Q: What does HSE06 hybrid DFT give for Cs2Mg2SbBi [P4mm, no. 99]?
A: The mean electron mass is 0.27 electron masses.

Task: estimate the optB88-vdW result for 1T-PtS2 (+2.25% [11-20]/[0001] shear strain) (remark: doubtful).
Answer: mean electron mass 0.28 electron masses

Q: What does r2SCAN+U give for MnCr3(PO4)4 [Pm]?
A: The mean electron mass is 3.50 electron masses.

Task: estimate the r2SCAN+rVV10 result for C17H21N [P-1, no. 2].
Answer: mean electron mass 9.00 electron masses

Q: What does r2SCAN+rVV10 give for LaAg2Cl5 [C2/c, no. 15]?
A: The mean electron mass is 0.68 electron masses.

Task: estimate the TASK result for SnCd4S2Te3 [R3m, no. 160].
Answer: mean electron mass 0.33 electron masses

Task: estimate the r2SCAN meta-GGA result for BaAmO3 [Imma].
Answer: mean electron mass 2.60 electron masses

Task: estimate the DFT-LDA result for Sr2MgBr6 [C2/m, no. 12].
Answer: mean electron mass 0.32 electron masses